Computed values

Within DFT (r2SCAN), Al3LiCs2F12 [R-3m] (at 300 K) is found to have a lattice thermal conductivity (a) of 2.4 W/(m K), a lattice thermal conductivity (b) of 2.4 W/(m K) and a lattice thermal conductivity (c) of 0.94 W/(m K). Electrons in ZrGe2O6 [C2/c] was studied in HSE06+SOC, where its Seebeck coefficient at 600 K (doping 1e+18 per cm³) equals -604 μV/K, its Seebeck coefficient at 600 K (doping 1e+19 per cm³) equals -407 μV/K, its Seebeck coefficient at 600 K (doping 1e+20 per cm³) equals -222 μV/K and its Seebeck coefficient at 600 K (doping 1e+21 per cm³) equals -73 μV/K. Within r²SCAN+rVV10, LuO4I [Pca2_1] is found to have an energy above hull of 0.0 meV/atom, a cohesive energy of 4.82 eV/atom, a density of 7.57 g/cm³ and a formation energy with spin-orbit coupling of -1.899 eV/atom. Zr9Hf3O4 [R32] was studied in DFT (r2SCAN), where its bulk modulus equals 145 GPa. Within hybrid DFT (HSE06), PuCd2Ag3O6 [C2/m] is found to have a calculated least direct gap of 2.09 eV. Pd2ScSi3 [C2/m] was studied in DFT (r2SCAN), where its electrons per atom (filled shells, Sc 3d) equals 1.8, its band centre from the Fermi level (filled shells, Sc 3d) equals -1.91 eV, its electrons per atom (filled shells, Pd 4d) equals 9.2, its band centre from the Fermi level (filled shells, Pd 4d) equals -4.45 eV, its electrons per atom (filled shells, Si 3p) equals 2.9 and its band centre from the Fermi level (filled shells, Si 3p) equals -3.82 eV. Within DFT (r2SCAN), ZnFeLa4 [C2/c] is found to have a resistivity times mean free path along worst axis of 33.6 ×10⁻¹⁶ Ω m² and a spin polarisation of current of 1 %. Within r²SCAN+rVV10, CdYbRb2As2 [P-4m2] is found to have an energy above hull of 0.0 meV/atom, a cohesive energy of 2.74 eV/atom, a density of 5.49 g/cm³ and a formation energy with spin-orbit coupling of -0.847 eV/atom. BiSe2 [C2/m] (at 300 K) was studied in r²SCAN+rVV10, where its median free path (heat carriers) equals 17 nm, its median speed (heat carriers) equals 1.4 km/s and its median lifetime (heat carriers) equals 12 ps. BiCrO4F [C2/m] was studied in DFT (r2SCAN), where its density equals 5.10 g/cm³. YScInN3 [Imm2] was studied in DFT (r2SCAN) (remark: doubtful), where its hole mass (harmonic mean over directions) equals 0.625 m_e. Within DFT (r2SCAN), AlZn2 [P-3m1] is found to have a unscreened plasma energy of free electrons of 9.76 eV, a least unscreened plasma energy over polarisations of 9.68 eV, a lowest plasmon of 13.62 eV, a plasmonic quality −ε1/ε2 at 633 nm of 1.4, a sunlight absorbed by an opaque piece of 13 % and a daylight through a 10 nm film of 11 %.